DFT results

DFT (r2SCAN) run on MgNbPd2 [P4/mmm, No. 123] finished: density of states at the Fermi level = 0.45 per eV per atom
r²SCAN+U run on tricobalt tellurate [R3, No. 146] finished: average atomic basin volume of cobalt from Bader analysis = 9.4 Å^3, average atomic basin volume of tellurium from Bader analysis = 8.7 Å^3, average atomic basin volume of oxygen from Bader analysis = 11.9 Å^3
r²SCAN+rVV10 run on Tl2PbPuS4 [P2/m, No. 10] finished: E_hull = 18 meV/atom, cohesive energy = 4.00 eV per atom, crystallographic density Dx = 7.59 g cm⁻³, formation energy E_f calculated with spin–orbit coupling (SOC) = -0.960 eV per atom
r²SCAN and r²SCAN+rVV10 run on BaIn2Te2S2 [Cccm, No. 66] finished: static dielectric constant ε0 = 10.7
r²SCAN+D4 run on PtTe2 [P-3m1], orbitals: Pt Te finished: Pt-d weight at the CBM (freestanding layer) = 27 %, Te s contribution to the monolayer conduction band minimum = 2 %, proportion of tellurium p states at the bottom of the conduction band of a free-standing single layer = 66 %
rVV10 run on CaBi4O6Br2 [I4/mmm] (remark: without LO-TO splitting) finished: highest-frequency Γ mode without LO–TO splitting = 456 cm-1
r²SCAN+rVV10 run on orthorhombic NiSi(111) on a cubic Xe(100) substrate finished: minimum distance across the interface d_min = 2.78 Å, interfacial dipole shift = 0.60 eV
DFT (r2SCAN) run on Y2Ga3Al [Cm] (remark: metallic, and in good metals electrons carry most of the heat) finished: ratio of bulk to shear moduli (K/G) = 1.42, longitudinal sound velocity = 5.27 km/s, transverse speed of sound = 3.18 km/s, average acoustic velocity = 3.51 km/s, Debye temperature TD = 383 K, amorphous limit of the lattice thermal conductivity = 0.87 W/m·K